First-principles data

| Formula | Space group | System | Theory | Remark | Result |
|---|---|---|---|---|---|
| Bi3InO6 | R-3 | - | HSE06 | - | calculated band gap 3.38 eV |
| Eu2OP2Sr2 | I4/mmm | - | r²SCAN+rVV10 | - | states at the Fermi level per eV per atom of its element (Sr 4d) 0.053; states at the Fermi level per eV per atom of its element (Eu 5d) 0.036; states at the Fermi level per eV per atom of its element (Eu 4f) 0.17; states at the Fermi level per eV per atom of its element (P 3p) 0.009; states at the Fermi level per eV per atom of its element (O 2p) 0.020 |
| Sc2PdGa3 | P63/mmc | - | HSE06 | - | density of states within about 0.4 eV of the Fermi level 0.585 states/eV per atom |
| CoGa2Sc | Cmcm | (021) face, outermost layer Sc, subsurface Ga | r²SCAN | - | surface energy 1.57 J/m² |
| Au3RbSe2 | P-3m1 | - | HSE06+SOC | - | undoped Seebeck coefficient (900 K) -93 μV/K |
| Al8Au2PdY4Zn | Cm | - | PET-MAD-S 1.6 (machine-learned potential) | - | energy of formation -0.70 eV per atom |
| LaSc2Se4Y | P2/m | - | r²SCAN | - | resistivity times mean free path along worst axis 13.3 ×10⁻¹⁶ Ω m² |
| Sm3Sc(HO2)(SeO4)4(OH)3·4H2O | P1 | (001) face | r²SCAN+rVV10 | - | surface energy 0.27 J/m² |
| C2/c SrGeO3(11-1) with a C2/m NbTe2(10-1) overlayer | - | - | r²SCAN+rVV10 | - | shortest distance across 2.06 Å; interface dipole 0.97 eV |
| BaO8P2Th | C2/c | evaluated at temperature T = 600 K | r²SCAN | - | median free path (heat carriers) 3.1 nm; median speed (heat carriers) 2.0 km/s; median lifetime (heat carriers) 1.7 ps |
| C3Nb2Zr2 | R-3m | Nb_{Zr}⁰ center, 28 atoms per supercell, pure elements as reference | optB88-vdW | doubtful: it includes the strain energy of another functional's geometry | defect formation energy 0.35 eV |
| fluorite CeO2 | - | Cr_{i} center | HSE06 | - | emission width at 300 K (electron capture at charge +4) 0.63 eV |